DFT results

La3Co13B2 in #191 by DFT-r2SCAN → energy above hull 94 meV/atom, cohesive energy 4.80 eV/atom, states at Fermi level 0.93 per eV per atom, unenhanced Sommerfeld coefficient 39.6 mJ/(mol K²), density 8.22 g/cm³
stoichiometric Pd2In3 by DFT-r2SCAN → volume change on forming from the elements -8.15 %, heat of formation -270.5 kJ/mol, energy above competing phases -20.5 kJ/mol
Ba3ZrSn2O9 in #164 by DFT-r2SCAN → vibrational entropy (50 K) 26 J/(mol K), vibrational entropy (100 K) 99 J/(mol K), vibrational entropy (200 K) 244 J/(mol K), vibrational entropy (298 K) 358 J/(mol K), vibrational entropy (600 K) 592 J/(mol K), vibrational entropy (1000 K) 777 J/(mol K)
ScHfPt6 in #123 by DFT-r2SCAN → energy above hull 0.0 meV/atom, cohesive energy 6.71 eV/atom, states at Fermi level 0.43 per eV per atom, unenhanced Sommerfeld coefficient 8.16 mJ/(mol K²), density 18.19 g/cm³, formation energy with spin-orbit coupling -1.122 eV/atom
Cu2Au3Zn2 in #12 by DFT-r2SCAN → energy above hull 58 meV/atom, cohesive energy 3.10 eV/atom, states at Fermi level 0.28 per eV per atom, unenhanced Sommerfeld coefficient 4.55 mJ/(mol K²), density 13.12 g/cm³, formation energy with spin-orbit coupling -0.106 eV/atom
Ba4Ru3NbO12 in #166 by DFT-r2SCAN → energy above hull 0.0 meV/atom, cohesive energy 5.76 eV/atom, states at Fermi level 0.26 per eV per atom, unenhanced Sommerfeld coefficient 12.2 mJ/(mol K²), density 6.87 g/cm³
Co2NiAg in #11 by PBEsol+DMFT → electronic heat capacity coefficient γ 112.92 mJ/(mol K²)
TaW5Mo4 in P4/mmm, +1.5% biaxial strain in the (001) plane by PBEsol+DMFT → electronic heat capacity coefficient γ 11.52 mJ/(mol K²)
Ca2AgZn4Ge3 in #115 by DFT-r2SCAN → energy above hull 24 meV/atom, cohesive energy 2.83 eV/atom, states at Fermi level 0.25 per eV per atom, unenhanced Sommerfeld coefficient 5.9 mJ/(mol K²), density 5.83 g/cm³
orthorhombic LaTiO3 in #62, [010]–[001] shear strain: +2.25% by PBEsol+DMFT → electronic heat capacity coefficient γ 12.765 mJ/(mol K²)
Li2VO3 in #15 by a learned potential, quasi-harmonic to first order, at constant pressure, on a structure that the potential relaxed and DFT didn't → heat capacity at constant pressure at 300 K by a learned potential 110.4 J/(mol K)
CrV2WN4 in #187, +3% [0001] uniaxial strain by PBEsol+DMFT → electronic heat capacity coefficient γ 18.344 mJ/(mol K²)
TbCo3B2 in #191 by DFT-r2SCAN → energy above hull 27 meV/atom, states at Fermi level 0.32 per eV per atom, unenhanced Sommerfeld coefficient 4.56 mJ/(mol K²), density 9.19 g/cm³, net moment without 4f moments 0.00 μB per formula unit
AlB2-type CrB2 in #191, [1-100]–[11-20] shear strain: +1.5% by PBEsol+DMFT → electronic heat capacity coefficient γ 18.141 mJ/(mol K²); vs experimental value: unstrained CrB2 (P6/mmm): Sommerfeld coefficient = 13.59 mJ/(mol K²)
BaGa2GeSe6 in #1 by r2SCAN+rVV10 → isochoric heat capacity (50 K) 101 J/(mol K), isochoric heat capacity (100 K) 171 J/(mol K), isochoric heat capacity (200 K) 222 J/(mol K), isochoric heat capacity (298 K) 236 J/(mol K), isochoric heat capacity (600 K) 246 J/(mol K), isochoric heat capacity (1000 K) 248 J/(mol K)
InPS4 in #82 by DFT-r2SCAN → isochoric heat capacity (50 K) 39.0 J/(mol K), isochoric heat capacity (100 K) 72.6 J/(mol K), isochoric heat capacity (200 K) 111.0 J/(mol K), isochoric heat capacity (298 K) 128.4 J/(mol K), isochoric heat capacity (600 K) 143.4 J/(mol K), isochoric heat capacity (1000 K) 147.6 J/(mol K)
NbRuRhSn in #119 by DFT-r2SCAN → energy above hull 41 meV/atom, cohesive energy 5.77 eV/atom, states at Fermi level 0.36 per eV per atom, unenhanced Sommerfeld coefficient 3.40 mJ/(mol K²), density 10.73 g/cm³, formation energy with spin-orbit coupling -0.412 eV/atom
TaNb2Si6 in I212121, I212121 order with 67% unlike pairs by PBEsol+DMFT → electronic heat capacity coefficient γ 8.208 mJ/(mol K²)
ZrSi in #225 by DFT-r2SCAN → mean linear thermal expansion coefficient at 300 K 7.055 10⁻⁶/K, mean Grüneisen parameter at 300 K 1.315, heat capacity at constant pressure at 300 K 44.76 J/(mol K), entropy at 298.15 K 50.36 J/(mol K); vs experimental value: ZrSi (phase not stated): linear thermal expansion coefficient = 8.3 10⁻⁶/K
PtPdSb4 in #227 by PBEsol+DMFT → electronic heat capacity coefficient γ 3.150 mJ/(mol K²)
Co4Ni7Rh in #2 by DFT-r2SCAN → energy above hull 18 meV/atom, cohesive energy 4.74 eV/atom, states at Fermi level 0.88 per eV per atom, unenhanced Sommerfeld coefficient 24.8 mJ/(mol K²), density 9.49 g/cm³
L21 TiFe2Si(1 1 0) surface, slab thickness = 4.0 Å by PBEsol+DMFT → electronic heat capacity coefficient γ 26.032 mJ/(mol K²)
Sr7SiN6 in Pbcn by a learned potential, harmonic, at constant volume, without any electrons' part, on a structure that the potential relaxed and DFT didn't → harmonic heat capacity at 298 K by a learned potential 293 J/(mol K)
ScRh3In2 in #164 by DFT-r2SCAN → energy above hull 5 meV/atom, cohesive energy 4.98 eV/atom, states at Fermi level 0.34 per eV per atom, unenhanced Sommerfeld coefficient 4.80 mJ/(mol K²), density 9.86 g/cm³
AgCuSbO4 in Imma by DFT-r2SCAN → vibrational entropy (50 K) 18.2 J/(mol K), vibrational entropy (100 K) 49.0 J/(mol K), vibrational entropy (200 K) 108.5 J/(mol K), vibrational entropy (298 K) 158.2 J/(mol K), vibrational entropy (600 K) 264.6 J/(mol K), vibrational entropy (1000 K) 350.7 J/(mol K)
Ca2MgPd3Si4 in #115 by DFT-r2SCAN → energy above hull 92 meV/atom, cohesive energy 4.32 eV/atom, states at Fermi level 0.40 per eV per atom, unenhanced Sommerfeld coefficient 9.3 mJ/(mol K²), density 4.92 g/cm³
Pa2PI2 in #164 by r2SCAN+rVV10 → energy above hull 5 meV/atom, cohesive energy 5.21 eV/atom, states at Fermi level 0.58 per eV per atom, unenhanced Sommerfeld coefficient 6.85 mJ/(mol K²), density 8.19 g/cm³
NaNiF3 in #63 by harmonic phonons (r2SCAN, with PBEsol+U's Born charges) → ratio of the lowest phonon gap's upper edge to its lower (1 if there is no gap) by r2SCAN 1, zero-point energy by r2SCAN 49.0 meV per atom, vibrational entropy at 298 K by r2SCAN 116.5 J/(mol K), harmonic heat capacity at 298 K by r2SCAN 107.5 J/(mol K), harmonic heat capacity per volume at 298 K by r2SCAN 3.26 MJ/(m³·K)
Ga2Al4O9 in C2/m, temperature: 300 by PET-OMAD, anharmonic (SCPH), at 300 K, on a structure that the potential relaxed and DFT didn't → volume at 300 K by SCPH in a learned potential 9.85 Å³ per atom, vibrational entropy at 300 K by SCPH in a learned potential 204 J/(mol K)
1T-VTe2 in #164, [1-100]–[11-20] shear strain: +4.5% by PBEsol+DMFT → electronic heat capacity coefficient γ 18.780 mJ/(mol K²)
VPtSi in #194 by DFT-r2SCAN → energy above hull 92 meV/atom, cohesive energy 5.70 eV/atom, states at Fermi level 0.49 per eV per atom, unenhanced Sommerfeld coefficient 3.45 mJ/(mol K²), density 10.77 g/cm³, formation energy with spin-orbit coupling -0.687 eV/atom
YMn4C4 in #87 by r2SCAN, harmonic, at constant volume → harmonic heat capacity at 298 K by r2SCAN 168.3 J/(mol K)